Formula, Symmetry, Functional, Result
anatase-type ZrO2, No. 141, MACE-MPA-0 (machine-learned potential), cell volume V 179.9 Å³; number of formula units Z 4; volume per atom 14.99 Å³
Ba2Mg2PtZn5, No. 99, r2SCAN, cell volume V 235.5 Å³; number of atoms in the cell 10
CdZn2S2Se, No. 119, PBEsol, cell volume V (12 atoms) 264.6 Å³; volume per atom 22.05 Å³
B1 TiC, -, PBEsol, cell volume V (Z = 4) 79.14 Å³
L12 MnPt3, Pm-3m, optB88-vdW, cell volume V (Z = 1) 60.97 Å³
Pb4CdS5, R-3m, HSE06, "cell volume V (hexagonal axes, 30 atoms) 756.3 Å³; volume per atom 25.21 Å³"
FeSbO4, No. 109, PBEsol, cell volume V 264.2 Å³; number of atoms in the cell 24; volume per atom 11.01 Å³
Zr3PdPt2ZnGa2, Amm2, r2SCAN, cell volume V 313.7 Å³; number of atoms in the cell 18
KYS2, R-3m, r2SCAN, cell volume V (hexagonal axes) 310.5 Å³; number of formula units Z 3
Sr2Pt3Sn, No. 166, PBEsol, "cell volume V (hexagonal axes, Z = 3) 375.2 Å³"
KBiTi2O6, No. 38, PBE, cell volume V (20 atoms) 254.7 Å³
MgY2Ag, No. 99, r2SCAN, cell volume V 102.7 Å³; number of atoms in the cell 4
MgSn4Te5, No. 156, r2SCAN, cell volume V (Z = 1) 336.4 Å³
B1 InN, -, r2SCAN, cell volume V (8 atoms) 100.9 Å³
Ba2Nb2O7, No. 12, BEEF-vdW, cell volume V 465.2 Å³; number of formula units Z 2
Co3NiSi8, No. 12, PET-MAD-S 1.6 (machine-learned potential), cell volume V 301.1 Å³; number of atoms in the cell 24
YGaN2, P-4m2, PBE, cell volume V (Z = 1) 59.76 Å³; volume per atom 14.94 Å³
Ti2CoPb, No. 216, LDA, cell volume V 247.3 Å³; number of formula units Z 4; volume per atom 15.45 Å³
CdZn4STe4, No. 82, HSE06, cell volume V (20 atoms) 560.2 Å³
Cu16HgIn8Al8S31, No. 1, r2SCANh, cell volume V (64 atoms) 1279 Å³; volume per atom 19.98 Å³
Li3CaVN3, No. 148, r2SCAN, "cell volume V (hexagonal axes, Z = 6) 541.0 Å³"
Rh2Sb, P63/mmc, PBEsol, cell volume V 104.8 Å³; number of formula units Z 2
Na4AgI5, No. 71, PET-OMat-S (machine-learned potential), cell volume V (Z = 2) 671.6 Å³
TlV(SO4)2, P-3, r2SCAN+U, cell volume V 170.0 Å³; number of atoms in the cell 12; volume per atom 14.17 Å³
Nb2Mo2Se5Te3, P3m1, r2SCAN+rVV10, cell volume V 280.5 Å³; number of formula units Z 1
Ba3CaO4, No. 221, PBEsol, cell volume V (8 atoms) 153.9 Å³; volume per atom 19.24 Å³
Ge3Sn4Si, No. 121, SevenNet-l3i5 (machine-learned potential), cell volume V 453.6 Å³; number of formula units Z 2; volume per atom 28.35 Å³
ThOs2P2, No. 139, r2SCAN, cell volume V (10 atoms) 173.7 Å³; volume per atom 17.37 Å³
CrZn3P4, No. 121, r2SCAN+rVV10, cell volume V 307.5 Å³; number of atoms in the cell 16
Y3Rh2In, No. 123, PBEsol, cell volume V (Z = 1) 128.9 Å³
Rb2IrBr2F4, No. 139, r2SCAN, cell volume V 409.3 Å³; number of atoms in the cell 18; volume per atom 22.74 Å³
VNbO4, Imm2, PBE, cell volume V 217.0 Å³; number of formula units Z 2